compound	space group	functional	result
Ni3BGe	I4/mcm	GGA-PBE	volume of the conventional unit cell 223.2 Å³; number of formula units Z 4; volume per atom 11.16 Å³
trigonal EuMn2Sb2	P-3m1	r²SCAN	volume of the conventional unit cell 136.2 Å³; number of formula units Z 1
orthorhombic Ge2CTe6	C222	MACE-MPA-0 (machine-learned potential)	volume of the conventional unit cell 742.5 Å³; number of formula units Z 2
hexagonal SnGe	P63mc	PET-OMAD-S (machine-learned potential)	volume of the conventional unit cell 114.0 Å³; number of formula units Z 2
cubic Hf3InC	Pm-3m	r²SCAN	volume of the conventional unit cell 91.10 Å³; number of formula units Z 1
La3Ru7	P21/m	r²SCAN	volume of the conventional unit cell (80 atoms) 1674 Å³; volume per atom 20.92 Å³
hexagonal Re6CoNi	P-6m2	GGA-PBEsol	volume of the conventional unit cell 108.8 Å³; number of formula units Z 1
monoclinic Zn2Ge3O8	C2/m	DFT-LDA	volume of the conventional unit cell (26 atoms) 262.4 Å³
tetragonal Ba8La	I4/mmm	r²SCAN	volume of the conventional unit cell 1128 Å³; number of formula units Z 2
tetragonal MgCdO2	P4/mmm	r²SCAN	volume of the conventional unit cell 46.54 Å³; number of formula units Z 1
monoclinic Pb2HgO2Cl2	C2/m	rev-vdW-DF2	volume of the conventional unit cell 307.3 Å³; number of atoms in the cell 14
monoclinic Ni2Al2O5	C2/m	r2SCAN+U	volume of the conventional unit cell (Z = 16) 1336 Å³; volume per atom 9.280 Å³
triclinic Cr3V3O10	P-1	r2SCAN+U	volume of the conventional unit cell (16 atoms) 161.3 Å³
InRe4C14O14I3	C2/c	r2SCAN+rVV10	volume of the conventional unit cell 2625 Å³; number of formula units Z 4
monoclinic LiTcO4 (lithium pertechnetate)	C2/c	r²SCAN	volume of the conventional unit cell 355.0 Å³; number of atoms in the cell 24
hexagonal HoNiCu4	P-6m2	GGA-PBEsol	volume of the conventional unit cell 82.80 Å³; number of formula units Z 1; volume per atom 13.80 Å³
monoclinic BaCaPtO3	C2/m	r2SCAN+rVV10	volume of the conventional unit cell 365.3 Å³; number of atoms in the cell 24
tetragonal LaAg2Pb2	I4/mmm	PET-OMat-S (machine-learned potential)	volume of the conventional unit cell 272.2 Å³; number of formula units Z 2
monoclinic Mo3WO12	Cm	GGA-PBEsol	volume of the conventional unit cell (32 atoms) 447.1 Å³
CdMg3Se3Te	R3m	PBEsol+U	volume of the conventional unit cell (hexagonal axes) 678.3 Å³; number of atoms in the cell 24; volume per atom 28.26 Å³
cubic SiSn	Pm-3m	MACE-MPA-0 (machine-learned potential)	volume of the conventional unit cell 42.79 Å³; number of formula units Z 1
cubic BiAs (bismuth arsenide)	F-43m	PET-MAD-S 1.6 (machine-learned potential)	volume of the conventional unit cell 295.8 Å³; number of formula units Z 4
trigonal NaGeO6I	P312	AM05	volume of the conventional unit cell 116.6 Å³; number of formula units Z 1
tetragonal Mn4PtGa3	P4/mmm	r²SCAN	volume of the conventional unit cell (8 atoms) 115.4 Å³